Within DFT-r2SCAN, CuRuTi2 (space group P4/mmm, No. 123) is found to have a cell volume of 172.8 Å³, a number of formula units Z of 3 and a volume per atom of 14.40 Å³.

Ti3GeO (space group Cmcm, No. 63) was studied in DFT-r2SCAN, where its unit cell volume equals 266.2 Å³ and its number of formula units Z equals 4.

Co2CuAg3Al4 (space group Amm2, No. 38) was studied in DFT-r2SCAN, where its unit cell volume (Z = 2) equals 298.8 Å³.

sodium lanthanum titanate (space group R32, No. 155) was studied in DFT-r2SCAN, where its unit cell volume (hexagonal axes, 30 atoms) equals 345.3 Å³.

Within HSEsol, strontium iron arsenide (space group I4/mmm, No. 139) is found to have a unit-cell volume of 199.2 Å³ and a number of atoms in the cell of 10.

Within DFT-r2SCAN, BaBiO2I (space group Cmcm) is found to have a unit cell volume (Z = 4) of 511.8 Å³.

ZnIn2SiO6 (space group R-3, No. 148) was studied in PET-MAD-S 1.6 (machine-learned potential), where its conventional cell volume (hexagonal axes) equals 311.4 Å³, its number of atoms in the cell equals 30 and its volume per atom equals 10.38 Å³.

Within HSE12s, IrWO4 (space group I41md) is found to have a unit cell volume of 260.6 Å³ and a number of atoms in the cell of 24.

Within DFT-r2SCAN, LiMg2AlO4 (space group Cmmm, No. 65) is found to have a unit cell volume (Z = 2) of 139.2 Å³.

CaLa2Fe3O9 (space group Pnma, No. 62) was studied in r2SCAN+U, where its volume of the conventional unit cell (Z = 4) equals 704.4 Å³.

Pd9Al2In (space group Immm, No. 71) was studied in DFT-PBEsol, where its volume of the conventional unit cell equals 354.5 Å³, its number of formula units Z equals 2 and its volume per atom equals 14.77 Å³.

Within rev-vdW-DF2, Ge3As2Te6 (space group P6_3mc, No. 186) is found to have a volume of the unit cell (Z = 2) of 610.3 Å³.

Within DFT-PBEsol, CsLaSi4 (space group C222_1, No. 20) is found to have a cell volume V of 572.1 Å³ and a number of atoms in the cell of 24.

Within DFT-PBE, TlBa2TaO6 (space group Fm-3m, No. 225) is found to have a unit cell volume (40 atoms) of 615.6 Å³ and a volume per atom of 15.39 Å³.

Within DFT-PBEsol, Cs4RbCuO2Se (space group P4/mmm, No. 123) is found to have a unit cell volume (Z = 1) of 303.4 Å³ and a volume per atom of 33.71 Å³.

Within MACE-MPA-0 (machine-learned potential), Cu2ZnO4 (space group I4_1/a, No. 88) is found to have a conventional cell volume (Z = 4) of 286.9 Å³ and a volume per atom of 10.24 Å³.

Within DFT-HSE06, CsCaHF2 (space group P4/mmm, No. 123) is found to have a conventional cell volume of 95.06 Å³ and a number of atoms in the cell of 5.

Pb4O2SBr2 (space group C2/m, No. 12) was studied in r2SCAN+rVV10, where its volume of the conventional unit cell (18 atoms) equals 453.9 Å³ and its volume per atom equals 25.22 Å³.

MgPdTe4 (space group P2_1/c, No. 14) was studied in DFT-PBEsol, where its unit cell volume (12 atoms) equals 316.2 Å³.

Mg3SiO (space group Pm-3m) was studied in DFT-r2SCAN, where its unit cell volume equals 73.25 Å³ and its number of formula units Z equals 1.

Within r2SCAN+rVV10, MnSn4Te5 (space group I4) is found to have a unit cell volume of 607.6 Å³, a number of formula units Z of 2 and a volume per atom of 30.38 Å³.

Within Stillinger-Weber (force field), Zn3CdHg6S4Te6 (space group Pm) is found to have a unit cell volume (20 atoms) of 558.1 Å³.

Within PET-OMat-S (machine-learned potential), Y2Cu6Al (space group P-3m1, No. 164) is found to have a conventional cell volume of 145.9 Å³ and a number of atoms in the cell of 9.

Within DFT-PBEsol, Ag3SO4F (space group P-43m, No. 215) is found to have a unit cell volume of 121.5 Å³, a number of formula units Z of 1 and a volume per atom of 13.50 Å³.